## Bi6S2Te7 (No. 12)
GFN1-xTB (tight binding) results
unit cell volume (30 atoms): 853.3 Å³